Simulation summary

We ran r²SCAN on CuAl(SO4)2 (C2/m) (remark: has imaginary modes) and found that its most negative vibrational frequency of the lattice is -63 1/cm, its ω$_{max}$ is 1280 1/cm and its highest zone-centre LO frequency is 1280 1/cm. When AgCuSnTe$_3$ (P2$_1$/m) is calculated with r2SCAN+rVV10 (remark: has imaginary modes), the most negative vibrational frequency of the lattice is -12 1/cm and the ω$_{max}$ is 224 1/cm. We ran r2SCAN+rVV10 on Ag$_2$GeTeS$_2$ (Imm2) (remark: has imaginary modes) and found that its most negative vibrational frequency of the lattice is -8 1/cm, its ω$_{max}$ is 419 1/cm and its highest zone-centre LO frequency is 419 1/cm. When Ba$_3$Bi$_2$RuO$_9$ (P-3c1) is calculated with r²SCAN (remark: has imaginary modes), the most negative vibrational frequency of the lattice is -72 1/cm. We ran r2SCAN+rVV10 on Ca$_3$BiSb (Pmmn) (remark: has imaginary modes) and found that its most negative vibrational frequency of the lattice is -36 1/cm, its ω$_{max}$ is 241 1/cm and its highest zone-centre LO frequency is 241 1/cm. We ran r²SCAN on Y(CO3)2 (I-42d) (remark: has imaginary modes) and found that its most negative vibrational frequency of the lattice is -93 1/cm. We ran r²SCAN on YAgSnS$_4$ (Imma) (remark: has imaginary modes) and found that its most negative vibrational frequency of the lattice is -9 1/cm and its ω$_{max}$ is 336 1/cm. We ran r2SCAN+U on BaCo$_2$(PO$_4$)$_2$ (P-3) (remark: has imaginary modes) and found that its most negative vibrational frequency of the lattice is -19 1/cm, its ω$_{max}$ is 1271 1/cm and its highest zone-centre LO frequency is 1266 1/cm.